We ran PET-OMat-S (machine-learned potential) on PtGeO$_{2}$ (No. 166) and found that its lowest zone-center optical phonon frequency (negative if imaginary) is 90.15 cm⁻¹.

When Pd$_{2}$Co$_{3}$ (No. 166) (biaxially strained by +0.8% in the (001) plane) is calculated with MEAM (force field), the cell volume per atom is 12.9 Å3/atom.

When KAuS (No. 51) is calculated with r²SCAN, of the electrons alone, at long wavelengths, the birefringence magnitude is 0.803.

We ran PBE+D3(BJ) on Cd$_{2}$STe (No. 115) (biaxially strained by +1.5% in the (001) plane, cell otherwise fixed) and found that its strain energy is 3.427 meV atom⁻¹ and its avg. in-plane stress (+ = tension) is 1.448 GPa.

We ran HSE06 on RbAuSe (Pmma) and found that its calculated lowest direct bandgap is 2.07 eV.

We ran r²SCAN on TiCoH$_{3}$ (No. 63) and found that its calculated band-gap energy is 0.00 eV.

We ran PBEsol on PbSnSb$_{2}$ (No. 160) and found that its average DOS within approximately ±0.2 eV of the Fermi level is 0.528 states/eV per atom.

We ran PBE on SnS$_{2}$O$_{7}$ (No. 9) and found that its formation energy per atom is -1.26 eV atom⁻¹.

We ran r²SCAN on bcc molybdenum (+2% axial strain in the [111] direction) and found that its electron-phonon resistivity at 300 K is 5.5 μΩ cm. In the lab, unstrained Mo (Im-3m) shows a resistivity of 5 μΩ cm (bulk).

When Be$_{2}$(H$_{2}$PO$_{2}$)$_{3}$(OH) (No. 5) is calculated with PBE, the formation energy per atom is -1.37 eV atom⁻¹.

We ran r²SCAN on Cs$_{2}$FeGaS$_{4}$ (No. 12) and found that its formation energy per atom is -1.14 eV atom⁻¹.

When TaWVRu (No. 216) is calculated with PBE, the average DOS within approximately ±0.2 eV of the Fermi level is 0.588 states/eV per atom and the Fermi-surface average of v$_{F}$ is 3.051 10⁵ m/s.